First-principles data

At the PBEsol level, Ca2Nb2O7 (space group No. 12) shows a conventional cell volume of 347.8 Å³ and a number of formula units Z of 2.